r²SCAN predicts that CeLi2NaSb2 in P-3m1 has an average Na Bader charge of 0.79 e, an average Li Bader charge of 0.86 e, an average Ce Bader charge of 1.58 e and an average Sb Bader charge of -2.04 e.
HSE gives PbCoGdSi2 in Aem2 an electronic DOS in a window of about ±0.2 eV centered on the Fermi energy of 0.296 states/eV per atom, an electron spin polarization in an energy window around EF of 0.39 % and a largest single-site spin moment (m_max) of 7.091 Bohr magnetons.
r2SCAN+rVV10 predicts that a neutral selenium vacancy defect (Va_{Se}) in Ni3VSe4 in P-43m (32 atoms per supercell, pure elements as reference) has a formation enthalpy of 3.28 eV.
HISS predicts that Li2ZnGeTe4 in I-4 has a calculated Eg of 2.06 eV.
r²SCAN predicts that Ba2Pd6AlB in R-3m has an absolute value of the nuclear quadrupole coupling constant of palladium of 127 MHz, a highest pure quadrupole resonance frequency of palladium of 37.8 MHz, an electric field gradient Vzz at Al of -4.86 ×10²¹ V/m², an aluminum electric field gradient (EFG) asymmetry parameter of 0.00, an absolute value of the nuclear quadrupole coupling constant of aluminum of 17.2 MHz and a highest pure quadrupole resonance frequency of aluminum of 5.17 MHz.
HSE predicts that GaAuSe2 in P42/m has an a of 6.535 angstrom and a c of 6.396 angstrom.
r²SCAN gives Sc3N2 in P-3m1 (ε_biax = +1% in the (0001) plane) an a of 3.243 angstrom, a c of 7.892 angstrom, a volumetric mass density of 3.763 g cm⁻³, an average nearest-neighbor distance of 2.209 angstrom, a d_min(Sc–first shell) of 2.186 angstrom and a first-shell Sc bond distance (max.) of 2.302 angstrom.
r²SCAN predicts that 193Ir Mössbauer spectroscopy of PtIrBa6 in R-3 has an Ir IS vs. Ir metal of 3.02 mm/s.
r²SCAN predicts that Ruddlesden-Popper SnBa2O4 in I4/mmm has a mh* along the heaviest direction of 2.66 m_e, an energy separation between the highest and second-highest valence bands at the VBM k-point of 0.73 eV, a closest approach in energy of the top valence band to the next lower band around the VBM of 0.15 eV and a magnitude of the exchange splitting of the valence band edge of 0.00 eV.
optB88-vdW predicts that CsCl-type AgLa in Pm-3m has a mean Fermi velocity ⟨vF⟩ of 4.475 10⁵ m/s, a modulus of rigidity (Hill average) of 17.51 GPa, a S-wave velocity of the polycrystalline material of 1.529 km/s and a Debye characteristic temperature from elastic data of 170.4 K. Experimentally, it has a Debye temperature of 125 K (cubic, calorimetric).
r2SCAN+rVV10 predicts that K2AlOHF5 in P2 has a ΔHf of -2.95 eV per atom.
r²SCAN predicts that Ca3B2N4 in C2/m has a ΔE(VB1–VB2) of 0.33 eV.
r2SCAN+rVV10 gives TaTiS4 in C2/m an electric field gradient Vzz at Ti of -2.87 ×10²¹ V/m², a titanium electric field gradient (EFG) asymmetry parameter of 0.24, an absolute value of the nuclear quadrupole coupling constant of titanium of 17.2 MHz, a highest pure quadrupole resonance frequency of titanium of 3.65 MHz, an electric field gradient Vzz at Ta of -13.6 ×10²¹ V/m² and a tantalum electric field gradient (EFG) asymmetry parameter of 0.33.
r²SCAN gives Sc4Ca2SiSe5 in P2/m a bulk modulus B0 of 72 GPa.
r²SCAN predicts that the (11-20) surface of Ca3N2 in P-3m1 (9.6 Å film) has a surface IP of 2.94 eV.
r2SCAN + SOC predicts that p-type carriers in SrB6 in Pm-3m (remark: The undoped crystal's own electrons and holes change the coefficient by 10 μV/K or more up to 10¹⁹ per cm³ at 300 K, up to 10²⁰ at 600 K and up to 10²⁰ at 900 K, and the second set's often at heavier doping and lower temperature too. Those values hang on the gap, and on giving electrons and holes the same relaxation time. r2SCAN usually makes a gap too narrow. HSE06 gives these bands a gap of 0.41 eV) has a (PF/τ)_max (300 K) of 13 ×10¹⁰ W/(m K² s), a (PF/τ)_max (600 K) of 38 ×10¹⁰ W/(m K² s) and a (PF/τ)_max (900 K) of 68 ×10¹⁰ W/(m K² s).
DD-r2SCANH gives KTlI2 in R3m a calculated smallest valence-to-conduction band gap at the same k-point of 4.663 eV.
rev-vdW-DF2 predicts that Ba3Zr2S7 in P42/mnm has a ΔHf of -2.02 eV per atom.
r2SCAN+rVV10 predicts that BiCeRb2Se4 in P2/m has a ΔHf of -1.47 eV per atom.
r2SCAN+rVV10 predicts that Sr5As4 in Cmce (at 300 K) has a Λ_median of heat-carrying phonons of 19 nm, a median velocity of the phonons responsible for heat conduction of 2.1 km/s and a κ-weighted median phonon relaxation time of 7.5 ps.
r²SCAN predicts that SnAuMg2 in P4/mmm has a plasma energy ħω_p of 9.03 eV, a root-mean-square Fermi velocity of 14.2 ×10⁵ m/s, a figure of merit ρ0λ of 8.89 ×10⁻¹⁶ Ω m², a minimum plasma energy ħω_p of 7.97 eV, a maximum plasma frequency of 9.51 eV and a ρλ product along the best axis of 8.14 ×10⁻¹⁶ Ω m².
r²SCAN gives InZn2Pt9 in P4/mmm an absolute value of the nuclear quadrupole coupling constant of indium of 25.9 MHz and a highest pure quadrupole resonance frequency of indium of 4.32 MHz.
r²SCAN gives Al2Fe3Si3 in P-1 (T = 600 K) a lattice thermal conductivity of 5.6 W m-1 K-1, an isotopically pure lattice thermal conductivity of 5.6 W m-1 K-1, a lattice thermal conductivity at a crystallite size of 100 nm of 4.4 W m-1 K-1, a lattice thermal diffusivity αL of 1.7 mm²/s, a heat capacity at constant volume (Cv) of 3.29 MJ/(m³ K) and a heat-capacity-weighted phonon–phonon linewidth in per cent of frequency of 1.7.
r²SCAN gives SnHf3 in Pm-3m a calculated Eg of 0.00 eV.
r2SCAN with HSE06 band edges gives ReSi on Ge(110) an n-type Schottky barrier height of 0.543 eV and a p-type Schottky barrier height of 0.110 eV.
r²SCAN gives RhCsH4 in C2/c a ΔHf of -0.23 eV per atom.
r²SCAN predicts that Hf3Si3SbAs2 in C2/m has a bulk modulus B0 of 124 GPa.
r2SCAN+U predicts that RuCoF5 in C2/c has an average Co Bader charge of 1.60 e, an average Ru Bader charge of 1.84 e and an average F Bader charge of -0.69 e.
r²SCAN predicts that NbPdAuZn in P4mm has an imaginary part of the dielectric constant due to interband transitions at 0.5 eV of 92, an imaginary part of the dielectric constant due to interband transitions at 0.75 eV of 44, an imaginary part of the dielectric constant due to interband transitions at 1 eV of 35, an imaginary part of the dielectric constant due to interband transitions at 1.25 eV of 31, an imaginary part of the dielectric constant due to interband transitions at 1.5 eV of 26 and an imaginary part of the dielectric constant due to interband transitions at 2 eV of 16.
r²SCAN gives Ga2IrHf in Cmcm a second-order elastic constant C44 of 71.0 GPa, a second-order elastic constant C55 of 106 GPa and a second-order elastic constant C66 of 47.7 GPa.
r²SCAN predicts that Ba3YN3 in R3m (remark: the magnetic order is undecided) has a largest local moment of 0.09 Bohr magnetons, a saturation magnetization of 0.01 T and a Fermi-level spin polarization magnitude of 68 %.
r2SCAN+rVV10 gives SrAlSiH in P3m1 a shear modulus G of 46 GPa and an E of 108 GPa.